Simulation summary

compound & space group & functional & result & expt. \\
\hline
BiFeO$_{4}$ & I4$_{1}$md & r²SCAN+U & vibrational entropy at 50 K 7.8 J/(mol K); vibrational entropy at 100 K 29.4 J/(mol K); vibrational entropy at 200 K 78.6 J/(mol K); vibrational entropy at 298 K 121.2 J/(mol K); vibrational entropy at 600 K 212.4 J/(mol K); vibrational entropy at 1000 K 285.6 J/(mol K) & - \\
SrNi$_{2}$As$_{2}$ & I4/mmm & r2SCAN meta-GGA & vibrational entropy at 50 K 26.5 J/(mol K); vibrational entropy at 100 K 72.5 J/(mol K); vibrational entropy at 200 K 142.5 J/(mol K); vibrational entropy at 298 K 189.0 J/(mol K); vibrational entropy at 600 K 274.0 J/(mol K); vibrational entropy at 1000 K 337.0 J/(mol K) & - \\
kesterite-type Ag$_{2}$ZnGeSe$_{4}$ & - & r2SCAN meta-GGA & vibrational entropy at 50 K 65.6 J/(mol K); vibrational entropy at 100 K 144.8 J/(mol K); vibrational entropy at 200 K 259.2 J/(mol K); vibrational entropy at 298 K 333.6 J/(mol K); vibrational entropy at 600 K 469.6 J/(mol K); vibrational entropy at 1000 K 571.2 J/(mol K) & - \\
Zn4P6N12S & I-43m & r2SCAN meta-GGA & isochoric molar heat capacity at 50 K 34 J/(mol K); isochoric molar heat capacity at 100 K 117 J/(mol K); isochoric molar heat capacity at 200 K 248 J/(mol K); isochoric molar heat capacity at 298 K 340 J/(mol K); isochoric molar heat capacity at 600 K 483 J/(mol K); isochoric molar heat capacity at 1000 K 536 J/(mol K) & - \\
IrNi & Pm$\bar{3}$m & PBEsol+DMFT & Sommerfeld coefficient 5.590 mJ/(mol K²) & - \\
LiSi$_{3}$P$_{3}$ & Pbam & a learned potential, harmonic, at constant volume, without any electrons' part, on a structure that the potential relaxed and DFT didn't & MLIP harmonic C$_{V}$(298 K) 143.5 J/(mol K) & - \\
YPtSbO$_{6}$ & P312 & r²SCAN, quasi-harmonic to first order, at constant pressure, with the electrons' part, if any & r2SCAN isobaric heat capacity at room temperature 166.5 J/(mol K) & - \\
CuZn$_{2}$AlS$_{4}$ & I$\bar{4}$2m & r2SCAN meta-GGA & isochoric molar heat capacity at 50 K 44.0 J/(mol K); isochoric molar heat capacity at 100 K 96.0 J/(mol K); isochoric molar heat capacity at 200 K 154.4 J/(mol K); isochoric molar heat capacity at 298 K 176.0 J/(mol K); isochoric molar heat capacity at 600 K 192.8 J/(mol K); isochoric molar heat capacity at 1000 K 196.8 J/(mol K) & - \\
Cu$_{5}$GaGe & Cmcm & r2SCAN meta-GGA & distance to the convex hull 82 meV atom⁻¹; cohesive energy 3.72 eV/atom; total density of states (TDOS) at E$_{F}$ 0.28 per eV per atom; γ$_{bare}$ 4.62 mJ/(mol K²); mass density 8.33 g/cm³ & - \\
tetragonal trinickel phosphide (Ni3P) & - & r2SCAN meta-GGA & isochoric molar heat capacity at 50 K 16.4 J/(mol K); isochoric molar heat capacity at 100 K 48.0 J/(mol K); isochoric molar heat capacity at 200 K 78.8 J/(mol K); isochoric molar heat capacity at 298 K 89.2 J/(mol K); isochoric molar heat capacity at 600 K 96.8 J/(mol K); isochoric molar heat capacity at 1000 K 98.8 J/(mol K) & heat capacity 87.79 J/(mol K) (298 K) \\
CaPdSn$_{4}$ & P2$_{1}$/m & r2SCAN meta-GGA & distance to the convex hull 86 meV atom⁻¹; cohesive energy 3.58 eV/atom; total density of states (TDOS) at E$_{F}$ 0.43 per eV per atom; γ$_{bare}$ 6.12 mJ/(mol K²); mass density 6.88 g/cm³; formation energy E$_{f}$ calculated with spin–orbit coupling (SOC) -0.369 eV/atom & - \\
NaLa(CO$_{3}$)$_{2}$ & Pmc2$_{1}$ & r2SCAN meta-GGA & isochoric molar heat capacity at 50 K 31 J/(mol K); isochoric molar heat capacity at 100 K 85 J/(mol K); isochoric molar heat capacity at 200 K 135 J/(mol K); isochoric molar heat capacity at 298 K 161 J/(mol K); isochoric molar heat capacity at 600 K 208 J/(mol K); isochoric molar heat capacity at 1000 K 231 J/(mol K) & - \\
NbMnRuZn & F$\bar{4}$3m & r2SCAN meta-GGA & distance to the convex hull 51 meV atom⁻¹; cohesive energy 4.55 eV/atom; total density of states (TDOS) at E$_{F}$ 0.59 per eV per atom; γ$_{bare}$ 5.52 mJ/(mol K²); mass density 8.94 g/cm³ & - \\
Ba$_{4}$N$_{12}$Te & R$\bar{3}$ & r2SCAN meta-GGA & distance to the convex hull 82 meV atom⁻¹; cohesive energy 4.53 eV/atom; total density of states (TDOS) at E$_{F}$ 0.42 per eV per atom; γ$_{bare}$ 16.7 mJ/(mol K²); mass density 4.14 g/cm³; formation energy E$_{f}$ calculated with spin–orbit coupling (SOC) -0.532 eV/atom & - \\
Ti$_{2}$VCo$_{3}$ & P$\bar{3}$m1 & r2SCAN meta-GGA & distance to the convex hull 6 meV atom⁻¹; cohesive energy 5.02 eV/atom; total density of states (TDOS) at E$_{F}$ 0.70 per eV per atom; γ$_{bare}$ 9.96 mJ/(mol K²); mass density 6.94 g/cm³ & - \\
Zr$_{4}$NiCu & Cmmm & r2SCAN meta-GGA & distance to the convex hull 37 meV atom⁻¹; cohesive energy 5.40 eV/atom; total density of states (TDOS) at E$_{F}$ 0.56 per eV per atom; γ$_{bare}$ 7.92 mJ/(mol K²); mass density 7.13 g/cm³ & - \\